First-principles data

DFT-r2SCAN run on Al3O4(OH) [C2] finished: unit cell volume (36 atoms) = 282.2 Å³
AM05 run on ZrWN2 [P-6] finished: conventional cell volume (12 atoms) = 138.5 Å³
DFT-r2SCAN run on Ni3Fe3O8 [Imm2] finished: volume of the conventional unit cell = 283.1 Å³, number of atoms in the cell = 28, volume per atom = 10.11 Å³
DFT-r2SCAN run on Ti6O [P-31m] finished: cell volume V (Z = 1) = 106.6 Å³
DFT-HSE06 run on K2NaP [F-43m] finished: unit-cell volume = 434.3 Å³, number of formula units Z = 4
r²SCAN+rVV10 run on Hg3ScBr6 [C2/m] finished: volume of the unit cell (40 atoms) = 1198 Å³
DFT-r2SCAN run on Rb2Te2O7 [Pbam] finished: unit-cell volume (22 atoms) = 339.5 Å³
r²SCAN+rVV10 run on LaCo2SiGe [I4mm] finished: cell volume V = 163.3 Å³, number of atoms in the cell = 10
DFT-r2SCAN run on YAg2ScO4 [P21/m] finished: cell volume (Z = 2) = 241.8 Å³, volume per atom = 15.11 Å³
revTPSS run on BeZn2Hg2Te5 [Pm] finished: unit cell volume (20 atoms) = 595.7 Å³, volume per atom = 29.78 Å³
GFN1-xTB (tight binding) run on InGa2SbN4 [R3m] finished: conventional cell volume (hexagonal axes, Z = 3) = 346.4 Å³
DFT-PBE run on PdAu4Cu3Sn4 [C2/m] finished: unit-cell volume (24 atoms) = 454.8 Å³
r²SCAN+rVV10 run on LiY2Os [Fm-3m] finished: unit-cell volume = 329.8 Å³, number of formula units Z = 4
DFT-r2SCAN run on Os2HfSi [Fm-3m] finished: cell volume V (16 atoms) = 237.3 Å³
PET-OMat-S (machine-learned potential) run on Ni2Co3AgAl6 [P-3m1] finished: cell volume V (Z = 1) = 151.1 Å³
r²SCAN+rVV10 run on Cu2Si2S5 [C2] finished: unit cell volume (Z = 2) = 331.2 Å³
DFT-PBE run on Sr2AuP2 [P63/mmc] finished: cell volume V = 508.4 Å³, number of formula units Z = 4, volume per atom = 25.42 Å³
DFT-PBEsol run on ordered Cd0.6Hg0.4Te [Imm2] finished: unit cell volume = 687.5 Å³, number of atoms in the cell = 20
PBEsol+U run on Sc6UO12 [R-3] finished: volume of the unit cell (hexagonal axes) = 669.4 Å³, number of formula units Z = 3
PET-MAD-S 1.6 (machine-learned potential) run on ordered Cd0.75Hg0.25Se [Pmn21] finished: conventional cell volume = 465.3 Å³, number of atoms in the cell = 16
DFT (LDA) run on CoPd3 [Cmmm] finished: volume of the conventional unit cell (8 atoms) = 106.8 Å³, volume per atom = 13.35 Å³
SevenNet-l3i5 (machine-learned potential) run on CrVO3 [R3c] finished: unit cell volume (hexagonal axes, Z = 6) = 315.5 Å³
PBE+D3 run on bcc Cr finished: cell volume (2 atoms) = 22.72 Å³, volume per atom = 11.36 Å³
r²SCAN0 run on NaB3O5 [P21/c] finished: unit cell volume = 1177 Å³, number of formula units Z = 12
DFT-r2SCAN run on Mg2BeCd2HgS6 [Pm] finished: conventional cell volume = 269.6 Å³, number of formula units Z = 1
DFT-PBEsol run on TaTiMoP3 [P3m1] finished: volume of the unit cell = 88.85 Å³, number of atoms in the cell = 6
DFT-r2SCAN run on Nb5Ru [P4/mmm] finished: volume of the conventional unit cell = 103.2 Å³, number of formula units Z = 1, volume per atom = 17.20 Å³
r²SCAN+U run on NaTi2O4 [P2/m] finished: unit cell volume (7 atoms) = 86.94 Å³
PET-MAD-S 1.6+D3(BJ) (machine-learned potential) run on Al2TeSe [P-6m2] finished: unit cell volume = 223.4 Å³, number of formula units Z = 2
DFT-PBEsol run on Mg2AlTaO6 [Fm-3m] finished: cell volume (40 atoms) = 434.4 Å³
DFT-HSE06 run on In2S3 [R-3c] finished: unit cell volume (hexagonal axes, Z = 6) = 663.3 Å³
DFT-PBE run on ReW2MoO12 [P4mm] finished: conventional cell volume (16 atoms) = 226.3 Å³